{"formula": "μ-Nb₆Co₇", "case": "P = 15 GPa", "xc": "PBEsol+DMFT", "electronic heat capacity coefficient γ [mJ/(mol K²)]": 58.02}
{"formula": "Fe₅Al₄Si", "sg": "P4/mmm, No. 123", "case": "(110) plane strained biaxially by -3%", "xc": "PBEsol+DMFT", "electronic heat capacity coefficient γ [mJ/(mol K²)]": 40.16}
{"formula": "Ni₃(PO₄)₂·8H₂O", "sg": "C2/m, No. 12", "xc": "harmonic phonons (r²SCAN+U+rVV10, with PBEsol+U's Born charges)", "ratio of the lowest phonon gap's upper edge to its lower (1 if there is no gap) by r2SCAN+U": 1.11, "zero-point energy by r2SCAN+U [meV per atom]": 185.1, "vibrational entropy at 298 K by r2SCAN+U [J/(mol K)]": 414, "harmonic heat capacity at 298 K by r2SCAN+U [J/(mol K)]": 459}
{"formula": "Mg3Rh7P4", "sg": "C2/m", "xc": "r²SCAN", "energy above hull [meV/atom]": 42, "cohesive energy [eV/atom]": 4.83, "states at Fermi level [per eV per atom]": 0.43, "unenhanced Sommerfeld coefficient [mJ/(mol K²)]": 14.1, "density [g/cm³]": 7.52}
{"formula": "Cs₂AgCaF₆", "sg": "P4/mmm, No. 123", "xc": "r²SCAN", "energy above hull [meV/atom]": 19, "cohesive energy [eV/atom]": 4.05, "states at Fermi level [per eV per atom]": 0.11, "unenhanced Sommerfeld coefficient [mJ/(mol K²)]": 2.6, "density [g/cm³]": 4.88}
{"formula": "Ba₃SrYb₂Re₂O₁₂", "sg": "Cm, No. 8", "xc": "r²SCAN", "energy above hull [meV/atom]": 8, "cohesive energy [eV/atom]": 5.90, "states at Fermi level [per eV per atom]": 0.49, "unenhanced Sommerfeld coefficient [mJ/(mol K²)]": 23.2, "density [g/cm³]": 8.16, "formation energy with spin-orbit coupling [eV/atom]": -2.846}
{"formula": "CaTiPt2Zn", "sg": "I-4m2", "xc": "r²SCAN", "energy above hull [meV/atom]": 74, "cohesive energy [eV/atom]": 4.77, "states at Fermi level [per eV per atom]": 0.78, "unenhanced Sommerfeld coefficient [mJ/(mol K²)]": 9.20, "density [g/cm³]": 9.47, "formation energy with spin-orbit coupling [eV/atom]": -0.835}
{"formula": "Y5Si4", "sg": "Pnma", "xc": "r²SCAN", "vibrational entropy (50 K) [J/(mol K)]": 23.4, "vibrational entropy (100 K) [J/(mol K)]": 88.2, "vibrational entropy (200 K) [J/(mol K)]": 202.5, "vibrational entropy (298 K) [J/(mol K)]": 283.5, "vibrational entropy (600 K) [J/(mol K)]": 433.8, "vibrational entropy (1000 K) [J/(mol K)]": 547.2}
{"formula": "Mn₃N", "sg": "P6₃22, No. 182", "xc": "PBEsol+DMFT", "electronic heat capacity coefficient γ [mJ/(mol K²)]": 42.36}
{"formula": "RbAg₂Br₄", "sg": "P4₂/mmc, No. 131", "xc": "r²SCAN+rVV10", "energy above hull [meV/atom]": 130, "cohesive energy [eV/atom]": 2.61, "states at Fermi level [per eV per atom]": 0.70, "unenhanced Sommerfeld coefficient [mJ/(mol K²)]": 11.62, "density [g/cm³]": 4.17}
{"formula": "co-substituted Ni₅Sb₂ (Fe on 6/20 Ni sites, In on 3/8 Sb sites)", "xc": "r²SCAN", "remark": "it fails the test of stability", "volume change on forming from the elements [%]": -15.3, "heat of formation [eV/atom]": -0.0204, "energy above competing phases [eV/atom]": 0.17}
{"formula": "La₂ZnAs₄", "sg": "P4̄m2, No. 115", "xc": "r²SCAN", "energy above hull [meV/atom]": 63, "cohesive energy [eV/atom]": 4.06, "states at Fermi level [per eV per atom]": 0.26, "unenhanced Sommerfeld coefficient [mJ/(mol K²)]": 4.27, "density [g/cm³]": 6.36}
{"formula": "ScIrPdZn", "sg": "F4̄3m, No. 216", "xc": "r²SCAN", "energy above hull [meV/atom]": 94, "cohesive energy [eV/atom]": 4.95, "states at Fermi level [per eV per atom]": 0.27, "unenhanced Sommerfeld coefficient [mJ/(mol K²)]": 2.56, "density [g/cm³]": 11.1, "formation energy with spin-orbit coupling [eV/atom]": -0.749}
{"formula": "a-Si-Al-Ba-O-N (cation ratio Si:Al:Ba = 65:23:12, N/(N+O) = 0.19)", "xc": "r²SCAN+rVV10", "remark": "a learned potential made the glass", "vibrational entropy at 300 K [k_B per atom]": 1.80, "zero-point energy [meV/atom]": 97.3}
{"formula": "TmRh4B4", "sg": "Ccce", "xc": "r²SCAN", "energy above hull [meV/atom]": 15, "states at Fermi level [per eV per atom]": 0.40, "unenhanced Sommerfeld coefficient [mJ/(mol K²)]": 8.55, "density [g/cm³]": 10.04}
{"formula": "In₃O₃(PO₄)", "sg": "R3m, No. 160", "xc": "r²SCAN", "isochoric heat capacity (50 K) [J/(mol K)]": 48, "isochoric heat capacity (100 K) [J/(mol K)]": 98, "isochoric heat capacity (200 K) [J/(mol K)]": 160, "isochoric heat capacity (298 K) [J/(mol K)]": 197, "isochoric heat capacity (600 K) [J/(mol K)]": 246, "isochoric heat capacity (1000 K) [J/(mol K)]": 263}
{"formula": "Ti4IrC2", "sg": "Cmcm", "xc": "r²SCAN", "energy above hull [meV/atom]": 68, "cohesive energy [eV/atom]": 6.73, "states at Fermi level [per eV per atom]": 0.35, "unenhanced Sommerfeld coefficient [mJ/(mol K²)]": 5.81, "density [g/cm³]": 7.49, "formation energy with spin-orbit coupling [eV/atom]": -0.861}
{"formula": "ordered ScSb₀.₅As₀.₅", "sg": "R3̄m, No. 166", "xc": "r²SCAN", "entropy at 298.15 K [J/(mol K)]": 65.42}
{"formula": "CePa₂Pu₃N₆", "sg": "C2/m, No. 12", "xc": "r²SCAN", "energy above hull [meV/atom]": 0.0, "cohesive energy [eV/atom]": 6.32, "states at Fermi level [per eV per atom]": 0.34, "unenhanced Sommerfeld coefficient [mJ/(mol K²)]": 9.7, "density [g/cm³]": 12.65, "formation energy with spin-orbit coupling [eV/atom]": -1.730}
{"formula": "CaV2B6", "sg": "Immm", "xc": "r²SCAN", "energy above hull [meV/atom]": 52, "cohesive energy [eV/atom]": 6.02, "states at Fermi level [per eV per atom]": 0.32, "unenhanced Sommerfeld coefficient [mJ/(mol K²)]": 6.84, "density [g/cm³]": 3.95}
{"formula": "Ta4Co7Ag", "sg": "R-3m", "case": "-1% uniaxial strain along [1-100]", "xc": "PBEsol+DMFT", "electronic heat capacity coefficient γ [mJ/(mol K²)]": 49.37}
{"formula": "a-Ga-In-Zn-O (cation ratio Ga:In:Zn = 38:34:28)", "xc": "r²SCAN+rVV10", "remark": "a learned potential made the glass", "vibrational entropy at 300 K [k_B per atom]": 2.62, "zero-point energy [meV/atom]": 63.6}
{"formula": "Y₂Ni₂Ir₂P₃", "sg": "I4̄m2, No. 119", "xc": "r²SCAN", "energy above hull [meV/atom]": 0.0, "cohesive energy [eV/atom]": 5.80, "states at Fermi level [per eV per atom]": 0.41, "unenhanced Sommerfeld coefficient [mJ/(mol K²)]": 8.73, "density [g/cm³]": 9.04, "formation energy with spin-orbit coupling [eV/atom]": -1.121}
{"formula": "BaGa₅Si₃", "sg": "P2₁/m, No. 11", "xc": "a learned potential, harmonic, on a structure that the potential relaxed and DFT didn't", "ratio of the lowest phonon gap's upper edge to its lower (1 if there is no gap) by a learned potential": 1, "zero-point energy by a learned potential [meV per atom]": 36.3, "vibrational entropy at 298 K by a learned potential [J/(mol K)]": 302.4}